{"compound": "Ca2Ag3Al", "space_group": "P63/mmc", "method": "r²SCAN", "avg. Bader vol. (Ca) [Å3]": 14.9, "avg. Bader vol. (Ag) [Å3]": 26.3, "avg. Bader vol. (Al) [Å3]": 20.3}
{"compound": "Ti3SnO7", "space_group": "P21/m", "method": "r2SCAN shifted to the HSE06 gap", "calculated absorption edge offset above Eg [eV]": 0.24, "optical absorption edge at 10 μm⁻¹ (direct transitions only) [eV]": 3.60, "direct optical absorption coefficient α at λ = 589 nm [per μm]": 0.00, "ideal solar cell efficiency for a 0.5 μm thick absorber with direct absorption only [%]": 7.1}